Ti<sub>2</sub>Nb<sub>2</sub>CoAl<sub>7</sub> [Imm2, orthorhombic] by DFT-PBEsol => formation energy -0.37 eV per atom
tetragonal Pd<sub>4</sub>Se(001) on orthorhombic SrCO<sub>3</sub>(101) by r²SCAN+rVV10 => minimum interfacial distance 2.21 Å, interface dipole 1.26 eV